DFT results

Crystal, Space group, Theory, Result
BaNiTeO6, P312, r²SCAN+U, hole mass (in the ab plane) 7.9 m_e; hole mass (along c) 5.8 m_e
TbSF, "P4/nmm, no. 129", r2SCAN, hole mass (in the ab plane) 0.45 m_e; hole mass (along c) 7.6 m_e
C14H14ClNO2S, "P-1, no. 2", r²SCAN+rVV10, hole mass (at 20° from [10−1]) 6.0 m_e; hole mass (at 14° from [1−11]) 10 m_e
K5Rb2O2Br3, "I4/mmm, no. 139", r²SCAN+rVV10, hole mass (in the ab plane) 1.3 m_e
Au2RbSbSe4, "I222, no. 23", r²SCAN+rVV10, hole mass (along b) 0.37 m_e; hole mass (along c) 0.61 m_e; hole mass (along a) 2.0 m_e
Mg2SrI6, "C2/m, no. 12", r²SCAN+rVV10, hole mass (at 15° from [10−1]) 0.54 m_e; hole mass (along b) 2.6 m_e; hole mass (at 24° from [101]) 4.2 m_e
NiCN2, P63/mmc, r2SCAN, hole mass (in the ab plane) 3.1 m_e; hole mass (along c) 0.35 m_e
Cs2SeBr2Cl4, "I4/mmm, no. 139", r²SCAN+rVV10, hole mass (in the ab plane) 2.8 m_e; hole mass (along c) 0.99 m_e
TiP2S8, "P-4n2, no. 118", r²SCAN+rVV10, hole mass (along c) 0.89 m_e
ThMn2O6, "C2/m, no. 12", r²SCAN+U, hole mass (along b) 1.8 m_e; hole mass (at 6° from [101]) 3.0 m_e; hole mass (at 14° from [10−1]) 14 m_e
LiBa5GaN3F5, Pnma, r2SCAN, hole mass (along b) 0.70 m_e; hole mass (along a) 8.6 m_e; hole mass (along c) 16 m_e
lithium yttrium borate (Li6Y(BO3)3), "P2_1/c, no. 14", r2SCAN, hole mass (along b) 1.2 m_e; hole mass (at 9° from the normal to the bc plane) 3.6 m_e; hole mass (at 9° from c) 4.5 m_e